| compound | space group | system | method | result |
|---|---|---|---|---|
| hexagonal HfAg2 | P6/mmm, no. 191 | - | PET-MAD-S 1.6 (machine-learned potential) | lowest optical phonon at the zone centre (negative if imaginary) 41.34 cm⁻¹ |
| tetragonal Cs2TaSBr5 | I4mm, no. 107 | - | r2SCAN | lowest optical phonon at the zone centre (negative if imaginary) 32.18 cm⁻¹; mean electronic relative permittivity 3.389; long-wavelength refractive index (mean over directions) 1.841; birefringence (extraordinary less ordinary index) 0.006 |
| tetragonal Ti2Pt2Cu2InAl | P-4m2, no. 115 | - | PBEsol | lowest optical phonon at the zone centre (negative if imaginary) 27.82 cm⁻¹ |
| tetragonal Na4SeO5 | I4, no. 79 | - | PBEsol | lowest optical phonon at the zone centre (negative if imaginary) 137.9 cm⁻¹; mean electronic relative permittivity 2.962; long-wavelength refractive index (mean over directions) 1.721 |
| rhombohedral Hf2VMo2 | R-3m, no. 166 | [11-20] axis strained by +3.6%, remaining dimensions unchanged | PBEsol | lowest optical phonon at the zone centre (negative if imaginary) 119.5 cm⁻¹ |
| cubic KAg3ZrSe4 | P-43m, no. 215 | [110] axis strained by +1.6%, remaining dimensions unchanged | PET-OMat-S (machine-learned potential) | lowest optical phonon at the zone centre (negative if imaginary) 38.65 cm⁻¹ |
| La5YAu4In2 | I4mm | - | r2SCAN | lowest optical phonon at the zone centre (negative if imaginary) 21.85 cm⁻¹ |
| trigonal NiCu3In2 | P-3m1, no. 164 | - | PET-OMat-S (machine-learned potential) | lowest optical phonon at the zone centre (negative if imaginary) 71.11 cm⁻¹ |
| hexagonal CoSiN2 | P6_3/mmc, no. 194 | - | PBEsol | lowest optical phonon at the zone centre (negative if imaginary) 94.79 cm⁻¹ |
| tetragonal CoNi3 | I4/mmm, no. 139 | - | LDA | lowest optical phonon at the zone centre (negative if imaginary) 224.8 cm⁻¹ |
| monoclinic Ti2SiGe | P2/m, no. 10 | - | HSE06 | lowest optical phonon at the zone centre (negative if imaginary) 95.31 cm⁻¹ |
| trigonal TlGa3Al2As6 | P3m1, no. 156 | - | r2SCAN | lowest optical phonon at the zone centre (negative if imaginary) 28.45 cm⁻¹ |